First-principles data

La2Ag2Ti3O10 (lanthanum silver titanium oxide) [I4/mmm, tetragonal], holes; HSE06 with spin–orbit coupling; maximum PF/τ at 300 K: 41 ×10¹⁰ W/(m K² s); maximum PF/τ at 600 K: 57 ×10¹⁰ W/(m K² s); maximum PF/τ at 900 K: 61 ×10¹⁰ W/(m K² s)
red mercury diiodide, holes; r²SCAN with spin–orbit coupling; maximum PF/τ at 300 K: 3.8 ×10¹⁰ W/(m K² s); maximum PF/τ at 600 K: 12 ×10¹⁰ W/(m K² s); maximum PF/τ at 900 K: 23 ×10¹⁰ W/(m K² s)
hafnium(IV) selenide [R-3m, rhombohedral], free carriers (electrons); HSE06 with spin–orbit coupling; maximum PF/τ at 300 K: 16 ×10¹⁰ W/(m K² s); maximum PF/τ at 600 K: 43 ×10¹⁰ W/(m K² s); maximum PF/τ at 900 K: 78 ×10¹⁰ W/(m K² s)
clinoenstatite (magnesium metasilicate), holes; HSE06 with spin–orbit coupling (remark: The holes are so heavy that they may hop rather than move in bands, which the calculation assumes); maximum PF/τ at 300 K: 6.0 ×10¹⁰ W/(m K² s); maximum PF/τ at 600 K: 9.0 ×10¹⁰ W/(m K² s); maximum PF/τ at 900 K: 9.1 ×10¹⁰ W/(m K² s)
InSiTe3 [P-31m, trigonal], holes; HSE06 with spin–orbit coupling; maximum PF/τ at 300 K with a Seebeck coefficient of at least 100 μV/K in magnitude: 8.1 ×10¹⁰ W/(m K² s)
Ba2Ti7O16 (barium titanium oxide) [R-3, rhombohedral], holes; HSE06 with spin–orbit coupling; maximum PF/τ at 300 K: 26 ×10¹⁰ W/(m K² s); maximum PF/τ at 600 K: 31 ×10¹⁰ W/(m K² s); maximum PF/τ at 900 K: 32 ×10¹⁰ W/(m K² s)
half-Heusler SnIrNb, holes; HSE06 with spin–orbit coupling; maximum PF/τ at 300 K with a Seebeck coefficient of at least 100 μV/K in magnitude: 32 ×10¹⁰ W/(m K² s)
Li6NaRbSi2O8 [C2/m, monoclinic], free carriers (electrons); r²SCAN with spin–orbit coupling; maximum PF/τ at 300 K: 3.0 ×10¹⁰ W/(m K² s); maximum PF/τ at 600 K: 8.4 ×10¹⁰ W/(m K² s); maximum PF/τ at 900 K: 15 ×10¹⁰ W/(m K² s)
In2ZnTeS3 [P1, triclinic], holes; r²SCAN with spin–orbit coupling; maximum PF/τ at 300 K: 9.2 ×10¹⁰ W/(m K² s); maximum PF/τ at 600 K: 27 ×10¹⁰ W/(m K² s); maximum PF/τ at 900 K: 41 ×10¹⁰ W/(m K² s)
Al2HfO5 [Cmcm], holes; r²SCAN with spin–orbit coupling; maximum PF/τ at 300 K: 15 ×10¹⁰ W/(m K² s); maximum PF/τ at 600 K: 28 ×10¹⁰ W/(m K² s); maximum PF/τ at 900 K: 34 ×10¹⁰ W/(m K² s)
RbBiS2 (rubidium bismuth sulfide) [R-3m, rhombohedral], holes; HSE06 with spin–orbit coupling; maximum PF/τ at 300 K: 65 ×10¹⁰ W/(m K² s); maximum PF/τ at 600 K: 84 ×10¹⁰ W/(m K² s); maximum PF/τ at 900 K: 86 ×10¹⁰ W/(m K² s)
Ba2GeO2S2 [P2_1/m, monoclinic], free carriers (electrons); HSE06 with spin–orbit coupling; maximum PF/τ at 300 K: 4.0 ×10¹⁰ W/(m K² s); maximum PF/τ at 600 K: 14 ×10¹⁰ W/(m K² s); maximum PF/τ at 900 K: 29 ×10¹⁰ W/(m K² s)
CsPrS2 (cesium praseodymium sulfide) [R-3m, rhombohedral], free carriers (electrons); hybrid DFT (HSE06); maximum PF/τ at 300 K: 11 ×10¹⁰ W/(m K² s); maximum PF/τ at 600 K: 31 ×10¹⁰ W/(m K² s); maximum PF/τ at 900 K: 54 ×10¹⁰ W/(m K² s)
gallium monotelluride [R3m, rhombohedral], holes; HSE06 with spin–orbit coupling; maximum PF/τ at 300 K: 2.9 ×10¹⁰ W/(m K² s); maximum PF/τ at 600 K: 8.0 ×10¹⁰ W/(m K² s); maximum PF/τ at 900 K: 14 ×10¹⁰ W/(m K² s)
AgPS3 [C2/m, monoclinic], holes; r²SCAN with spin–orbit coupling; maximum PF/τ at 300 K: 17 ×10¹⁰ W/(m K² s); maximum PF/τ at 600 K: 32 ×10¹⁰ W/(m K² s); maximum PF/τ at 900 K: 41 ×10¹⁰ W/(m K² s)
Sr2ZnAs2 (strontium zinc arsenide) [Cmc2_1, orthorhombic], free carriers (electrons); HSE06 with spin–orbit coupling; maximum PF/τ at 300 K: 3.2 ×10¹⁰ W/(m K² s); maximum PF/τ at 600 K: 9.6 ×10¹⁰ W/(m K² s); maximum PF/τ at 900 K: 19 ×10¹⁰ W/(m K² s)
silicon(IV) selenide [I4/mcm, tetragonal], holes; HSE06 with spin–orbit coupling; maximum PF/τ at 300 K: 5.1 ×10¹⁰ W/(m K² s); maximum PF/τ at 600 K: 16 ×10¹⁰ W/(m K² s); maximum PF/τ at 900 K: 27 ×10¹⁰ W/(m K² s)
barium metaborate [R-3c, rhombohedral], free carriers (electrons); HSE06 with spin–orbit coupling; maximum PF/τ at 300 K: 3.3 ×10¹⁰ W/(m K² s); maximum PF/τ at 900 K: 15 ×10¹⁰ W/(m K² s)
CdAg2GeS4 [I-42m, tetragonal], free carriers (electrons); r²SCAN with spin–orbit coupling; maximum PF/τ at 300 K: 1.6 ×10¹⁰ W/(m K² s); maximum PF/τ at 600 K: 4.3 ×10¹⁰ W/(m K² s); maximum PF/τ at 900 K: 7.8 ×10¹⁰ W/(m K² s)
zinc hexafluoroarsenate [P-1, triclinic], free carriers (electrons); HSE06 with spin–orbit coupling; maximum PF/τ at 300 K: 3.6 ×10¹⁰ W/(m K² s); maximum PF/τ at 600 K: 9.8 ×10¹⁰ W/(m K² s); maximum PF/τ at 900 K: 17 ×10¹⁰ W/(m K² s)
La2(CN2)NCl [Cmmm], holes; r²SCAN with spin–orbit coupling; maximum PF/τ at 300 K: 7.4 ×10¹⁰ W/(m K² s); maximum PF/τ at 600 K: 14 ×10¹⁰ W/(m K² s); maximum PF/τ at 900 K: 18 ×10¹⁰ W/(m K² s)
calcium titanosilicate [C2/c, monoclinic], free carriers (electrons); r²SCAN with spin–orbit coupling; maximum PF/τ at 300 K: 20 ×10¹⁰ W/(m K² s); maximum PF/τ at 600 K: 42 ×10¹⁰ W/(m K² s); maximum PF/τ at 900 K: 52 ×10¹⁰ W/(m K² s)
RhBO3 [R-3c], electrons; HSE06 with spin–orbit coupling; maximum PF/τ at 300 K: 25 ×10¹⁰ W/(m K² s); maximum PF/τ at 600 K: 60 ×10¹⁰ W/(m K² s); maximum PF/τ at 900 K: 77 ×10¹⁰ W/(m K² s)
diyttrium triselenide [C2/m, monoclinic], free carriers (electrons); r²SCAN with spin–orbit coupling; maximum PF/τ at 300 K: 11 ×10¹⁰ W/(m K² s); maximum PF/τ at 600 K: 28 ×10¹⁰ W/(m K² s); maximum PF/τ at 900 K: 45 ×10¹⁰ W/(m K² s)